Task: estimate the r²SCAN+rVV10 result for copper technetium oxide (CuTcO4) (#215).
Answer: magnetic moment per formula unit 0.00 μB

Q: What does r2SCAN give for BiF3 (Cmcm)?
A: The magnetic moment is 0.00 μB/formula unit.

Q: What does PBE+U give for potassium iron nickel fluoride (KFeNiF5) (#74) (remark: another spin order may be lower)?
A: The magnetic moment per formula unit is 2.0 μB.

Q: What does r2SCAN give for VO (vanadium monoxide) (#57)?
A: The total magnetic moment is 0.00 μB per formula unit.